First-principles data

compound, space group, system, theory, remark, result
Am2OI3, C2/m, -, r2SCAN+rVV10, -, net spin moment (with spin-orbit coupling) 12.70 μB per formula unit
GaIn2Ag, P4/mmm, -, r2SCAN, -, plasma frequency 8.54 eV; rms Fermi velocity 13.3 ×10⁵ m/s; resistivity times mean free path 9.61 ×10⁻¹⁶ Ω m²; lowest plasma frequency 7.09 eV; highest plasma frequency 9.18 eV; resistivity times mean free path along best axis 8.52 ×10⁻¹⁶ Ω m²
rhombohedral B6P(10-11) grown on tetragonal CdZnTe2(112) [zincblende (110)], -, -, r2SCAN+rVV10, -, work of separation 1.34 J/m²; shortest distance across 2.18 Å; interface dipole 1.44 eV
MgB2F8, C2/m, electrons in the conduction band, r2SCAN+SOC, -, Seebeck coefficient at 300 K (doping 1e+18 per cm³) -434 μV/K; Seebeck coefficient at 300 K (doping 1e+19 per cm³) -241 μV/K; Seebeck coefficient at 300 K (doping 1e+20 per cm³) -84 μV/K
elpasolite GaKCs2F6, -, -, PBEsol, -, lowest optical phonon at the zone centre (negative if imaginary) 60.97 cm⁻¹
AlY3Mg2, P-3m1, -, PBEsol, -, lowest optical phonon at the zone centre (negative if imaginary) 93.66 cm⁻¹
NiMnS4, Imma, -, r2SCAN, -, largest spin moment within a sphere 2.94 μB; best other order less best altermagnet -61 meV per magnetic atom
InHCl4, C2/c, -, r2SCAN+rVV10, -, volume 27 Å³/atom
SnFeBa2O6, P4/mmm, -, r2SCAN+U, -, magnetisation 0.35 T; spin polarisation at Fermi level 100 %
Cs2Na2TiTe4, C222, -, PBEsol, doubtful, mean electron effective mass 1.80 m_e
ordered Cs0.5Rb0.5HCl2 (100) surface, I422, d_slab = 14.3 Å, HISS+SOC, -, calculated band gap 6.9 eV
double perovskite ReBa2LiO6, -, mobile holes (h⁺), HSE06+SOC, -, Seebeck coefficient at 900 K (doping 1e+18 per cm³) 872 μV/K; Seebeck coefficient at 900 K (doping 1e+19 per cm³) 674 μV/K; Seebeck coefficient at 900 K (doping 1e+20 per cm³) 476 μV/K; Seebeck coefficient at 900 K (doping 1e+21 per cm³) 277 μV/K
Amm2 BaTiO3(100) on I4/mmm Ca4Sb2O(001), -, -, r2SCAN+rVV10 with HSE06 band edges, -, valence offset (film less substrate) -4.05 eV; conduction offset (film less substrate) -1.90 eV
chalcopyrite InAgSe2 (110) surface, I-42d, d_slab = 4.3 Å, SevenNet-0 (machine-learned potential), -, surface energy 0.2 J/m2
Ca2CdPd2, C2/m, -, r2SCAN, -, calculated band gap 0.0 eV
SnNb4B2As, P-6m2, -, r2SCAN, -, shear modulus 110 GPa; Young's modulus 272 GPa; Poisson ratio 0.24; density 7.76 g/cm³; hydrostatic bulk modulus 176 GPa; universal anisotropy index 0.33
Pd2HfLi, Fm-3m, in the unit cell of MgHfPd2, BLYP, -, elastic constant C44 21.46 GPa; Poisson's ratio (Hill average) 0.389; longitudinal speed of sound in a polycrystal 3.513 km/s; transverse speed of sound in a polycrystal 1.498 km/s; elastic Debye temperature 192.2 K
YZnGe, P63/mmc, -, r2SCAN+SOC, "The undoped crystal's own electrons and holes change the coefficient by 10 μV/K or more up to 10²¹ per cm³ at 300 K, up to 10²¹ at 600 K and up to 10²¹ at 900 K, and the second set's often at heavier doping and lower temperature too. Those values, of which some even have their sign reversed, hang on the overlap, and on giving electrons and holes the same relaxation time. r2SCAN can close a real gap. HSE06 gives these bands no gap", "undoped Seebeck coefficient (a, 300 K) -10 μV/K; undoped Seebeck coefficient (a, 600 K) -18 μV/K; undoped Seebeck coefficient (a, 900 K) -24 μV/K"
Pb3TiO6, Cmc21, -, r2SCAN+SOC, "The undoped crystal's own electrons and holes change the coefficient by 10 μV/K or more up to 10¹⁸ per cm³ at 900 K, and the second set's often at heavier doping and lower temperature too. Those values hang on the gap, and on giving electrons and holes the same relaxation time. r2SCAN usually makes a gap too narrow. HSE06 gives these bands a gap of 1.93 eV", undoped carriers of each sign (900 K) 7.8e+16 per cm³
CuAl2-type NiTa2, -, -1.5% (001) biaxial strain, PET-MAD-S 1.6 (machine-learned potential), without LO-TO splitting, highest zone-center phonon frequency 314 cm-1
La7SiBi2N2, I4/mmm, -, r2SCAN+rVV10, -, volume 28 Å³/atom
Cu4AuZr, F-43m, -, HISS, -, lowest optical phonon at the zone centre (negative if imaginary) 107.8 cm⁻¹
ilmenite AgSbO3, R-3, -, HSE06+D3, -, formation energy -1.0 eV/atom
Zn3Mo3C, Fd-3m, -, r2SCAN, -, reflectance (450 nm) 54 %; reflectance (550 nm) 54 %; reflectance (633 nm) 55 %; reflectance (650 nm) 56 %